Crystal; Space group; Case; Method; Remark; Result; lab value
orthorhombic Cl₄Cu₃Te₄; Cmce; -; optB86b-vdW; -; "mass per unit volume 4.77 g cm⁻³; E_compound − E_competing phases 72 meV atom⁻¹"; -
orthorhombic AlAs₄BIn₂; Amm2; +1.5% equibiaxial strain in (001); DFT-r2SCAN; -; "a-axis lattice constant 4.051 Å; unit-cell edge length b 8.095 Å; lattice constant c 11.40 Å; mass per unit volume 5.039 g cm⁻³; average nearest-neighbor distance ⟨d_NN⟩ 2.344 Å; shortest B nearest-neighbour distance 2.157 Å"; -
CsNiGaF6; Imma; -; r2SCAN+U; -; net magnetization 0.00 μB per atom; -
monoclinic As₂LaP; Pm; -; HSE06 + spin-orbit coupling; -; "electrical conductivity per relaxation time σ/τ of the undoped material in its most conductive direction at 300 K 2.9 ×10¹⁸ per Ω m s; electrical conductivity per relaxation time σ/τ of the undoped material in its most conductive direction at 600 K 8.1 ×10¹⁸ per Ω m s; electrical conductivity per relaxation time σ/τ of the undoped material in its most conductive direction at 900 K 16 ×10¹⁸ per Ω m s; σ_2/τ (undoped, 300 K) 1.7 ×10¹⁸ per Ω m s; σ_2/τ (undoped, 600 K) 5.6 ×10¹⁸ per Ω m s; σ_2/τ (undoped, 900 K) 11 ×10¹⁸ per Ω m s"; -
cubic CoGeNiTi; F4̄3m; -; DFT-r2SCAN; With all its spins parallel, the crystal lies 49 meV per spin above this order in r2SCAN, which is far more than in the model. So its spins don't follow the model, and none of these values can be relied on; mean Co spin moment together with the spin it induces in its surroundings 1.52 μ_B; -
tetragonal BaCuSn₃; I4mm; -; LAK; doubtful: it includes the strain energy of another functional's geometry; formation energy -0.28 eV per atom; -
tetragonal Ag₂CuSbTe₄; I4̄2m; -1% uniaxial deformation along [100]; DFT-r2SCAN; -; "lattice constant c 12.96 Å; mass per unit volume 6.052 g cm⁻³; average nearest-neighbor distance ⟨d_NN⟩ 2.654 Å; shortest Cu nearest-neighbour distance 2.575 Å; longest Cu–neighbour distance in the first coordination sphere 2.575 Å; mean ε_trans 0.414 %"; -
hexagonal PPdPr; P6₃/mmc; n-type carriers; DFT-HSE06; -; "absolute Seebeck coefficient S(T = 300 K) at doping level N = 1e+18 cm⁻³ -8 μV K⁻¹; absolute Seebeck coefficient S(T = 300 K) at doping level N = 1e+19 cm⁻³ -8 μV K⁻¹; absolute Seebeck coefficient S(T = 300 K) at doping level N = 1e+20 cm⁻³ -8 μV K⁻¹; absolute Seebeck coefficient S(T = 300 K) at doping level N = 1e+21 cm⁻³ -11 μV K⁻¹"; -
trigonal N₂PUZr; P3m1; -; DFT-HSE06; -; largest sphere-integrated U moment magnitude 0.82 μ_B; -
LaGa2Al2; I4/mmm; -; TM; -; electronic DOS in a window of about ±0.4 eV centered on the Fermi energy 0.425 states/eV per atom; -
tetragonal PbSe₂; I4/mcm; -; GFN1-xTB (tight binding); -; softest optical mode frequency at q = 0 (negative if unstable) 35.75 1/cm; -
trigonal AlGa₂PSb₂; P3m1; +1% equibiaxial strain in (101̄0); PET-OMat-S (machine-learned potential); -; softest optical mode frequency at q = 0 (negative if unstable) 43.13 1/cm; -
Fe2(TeO3)3; Pnma; -; r2SCAN+U; -; "density of states effective mass for electrons 5.2 m0; N_c at 300 K 3e+20 cm^-3; energy difference from the first conduction band to the next with the same spin 0.00 eV; hole effective mass 3.1 m0; hole DOS effective mass 2.7 m0; effective density of states in the valence band at 300 K 1.1e+20 cm^-3"; -
Al4NP2As; P-4m2; -; DFT-r2SCAN; -; theoretical minimum direct band gap 1.332 eV; -
RhPoBr; C2/m; sheet, 2 layers; r2SCAN+D3(BJ); -; energy of cleavage 0.40 J/m²; -
orthorhombic GaN₈Sc₆Y; Pmm2; -; DFT-HSE06; -; "theoretical largest spacing between adjacent energy levels near the Fermi level 1.161 eV; theoretical energy of the lowest unoccupied state relative to the highest occupied state 1.161 eV"; -
cubic Ba₂NiO₆W; Fm3̄m; -; DFT-r2SCAN; -; "modulus of elasticity in shear 76 GPa; Young's modulus 195 GPa"; -
tetragonal B₂Cr₃; P4/mbm; -; DFT-PBEsol; -; bulk modulus B 322 GPa; -
monoclinic C₁₀H₁₉NO; P2₁; -; r2SCAN+rVV10 shifted to the HSE06 gap; -; "static refractive index n(0) 1.60; electronic contribution to the dielectric constant 2.57; refractive index n (λ = 589 nm) 1.62; long-wavelength birefringence 0.057; birefringence Δn at 589 nm 0.061; Abbe coefficient 64"; -
tetragonal ordered Zr₀.₅Ti₂.₅Mn₂; P4/mmm; -; DFT-r2SCAN; -; "magnetization 0.19 T; electron spin polarisation at ε_F -45 %"; -
L12 Pd₃Sn(110) surface; -; 2 Pd termination above PdSn; DFT-r2SCAN; -; WF 4.26 eV; -
In3Ga2Tl2P7; R3m; -; MS1; -; directional harmonic mean hole mass ⟨1/m_h*⟩⁻¹ 0.091 m0; -
InSn2Te4; I-42d; -; r2SCAN+rVV10; -; "average In Bader charge 0.83 e; average Sn Bader charge 0.75 e; average Te Bader charge -0.58 e"; -
tetragonal AlRu₂Sc; P4/mmm; -; DFT-r2SCAN; -; "zz component of the Sc electric-field-gradient tensor in its principal axis system 1.40 ×10²¹ V/m²; EFG asymmetry parameter η at the Sc site 0.00; magnitude of e²qQ/h at the Sc site 7.44 MHz; frequency of the uppermost Sc NQR line 1.59 MHz; zz component of the Ru electric-field-gradient tensor in its principal axis system 4.03 ×10²¹ V/m²; EFG asymmetry parameter η at the Ru site 0.99"; -
trigonal AgBr₆Cs₂Pu; P3̄m1; -; r2SCAN+rVV10; -; "E_hull 0.0 meV atom⁻¹; cohesive energy per atom 3.46 eV per atom; mass per unit volume 5.21 g cm⁻³"; -
pabstite (BaO₉Si₃Sn); -; p-type carriers; r2SCAN + spin-orbit coupling; -; "absolute Seebeck coefficient S(T = 600 K) at doping level N = 1e+18 cm⁻³ 761 μV K⁻¹; absolute Seebeck coefficient S(T = 600 K) at doping level N = 1e+19 cm⁻³ 562 μV K⁻¹; absolute Seebeck coefficient S(T = 600 K) at doping level N = 1e+20 cm⁻³ 364 μV K⁻¹; absolute Seebeck coefficient S(T = 600 K) at doping level N = 1e+21 cm⁻³ 167 μV K⁻¹"; -
monoclinic I₃Ir; C2/m; -; r2SCAN+rVV10; -; "E_hull 0.0 meV atom⁻¹; cohesive energy per atom 3.19 eV per atom; mass per unit volume 7.26 g cm⁻³; formation energy E_f calculated with spin–orbit coupling (SOC) -0.169 eV per atom"; density 7.4 g/cm³ (monoclinic)
orthorhombic Ge₂NiSm; Cmcm; -; DFT-r2SCAN; -; "11 component of the elastic stiffness tensor in Voigt notation 156 GPa; 12 component of the elastic stiffness tensor in Voigt notation 76.7 GPa; 13 component of the elastic stiffness tensor in Voigt notation 67.7 GPa; 22 component of the elastic stiffness tensor in Voigt notation 176 GPa; 23 component of the elastic stiffness tensor in Voigt notation 97.6 GPa; 33 component of the elastic stiffness tensor in Voigt notation 165 GPa"; -
LaRh₂ (100) (Fd3̄m) deposited on AlGa₃N₄ (010) (Cm) [wurtzite (11-20)]; -; -; r2SCAN+rVV10; this method failed a lab check: work of separation; work of separation (WoS) 2.47 J/m²; -
rhombohedral Mo₅Ta₂(101̄1) surface; R3̄m; film 3.8 angstroms in thickness; DFT-HSE06; -; electronic DOS in a window of about ±0.2 eV centered on the Fermi energy 0.844 states/eV per atom; -
trigonal FeNaO₆Se₂; P3̄m1; -; DFT-r2SCAN; -; "highest magnetic moment on any atom 3.95 μ_B; magnetization 0.00 T; energy change from FM to the most stable non-FM ordering -26 meV per magnetic atom"; -
orthorhombic Cs₂Te₃; Cmc2₁; As substituting for Te (AsTe), 4a site (0, 0.28, 0.65), most favorable growth conditions for the defect; r2SCAN+rVV10 with HSE06 band edges; -; "defect formation energy ΔH_D,q (q = +1, E_F = E_V) 0.33 eV; defect formation energy ΔH_D,q (q = 0, E_F = E_V) 0.49 eV; defect formation energy ΔH_D,q (q = -1, E_F = E_V) 1.62 eV"; -